Calculated properties

[r²SCAN+rVV10] Cs3NaU2S6 in C2/m: cell volume V (24 atoms) = 707.3 Å³, volume per atom = 29.47 Å³
[r²SCAN+rVV10] InBaKAs2 in C2/m, monoclinic: cell volume V = 670.0 Å³, number of atoms in the cell = 20
[DFT-PBEsol] Ba3MgTa2Se9 in P-3m1: cell volume V = 395.7 Å³, number of formula units Z = 1
[PET-MAD-S 1.6 (machine-learned potential)] AgLiF2 in P6_3/mmc, hexagonal: cell volume V = 87.63 Å³, number of atoms in the cell = 8
[EAM (force field)] Fe in Fm-3m: cell volume V (4 atoms) = 48.98 Å³
[r²SCAN+U] Y4Cu3WO12 in P21212: cell volume V (Z = 2) = 515.6 Å³
[r²SCAN+rVV10] Y4Te3S in Cmmm, orthorhombic: cell volume V = 432.5 Å³, number of formula units Z = 2
[DFT-PBEsol] HfRu2NiGe2 in P-4m2: cell volume V (6 atoms) = 88.57 Å³
[DFT-PBE] FeCo in P-6m2, hexagonal: cell volume V = 20.50 Å³, number of atoms in the cell = 2, volume per atom = 10.25 Å³
[r²SCAN+rVV10] ZnY8As3Te4 in R-3m, rhombohedral: cell volume V (hexagonal axes) = 1287 Å³, number of formula units Z = 3, volume per atom = 26.81 Å³
[DFT (r2SCAN)] LaGdAu in Amm2: cell volume V = 527.6 Å³, number of formula units Z = 6
[DFT-PBEsol] ceria (cerium dioxide) in Fm-3m, cubic: cell volume V (Z = 4) = 157.3 Å³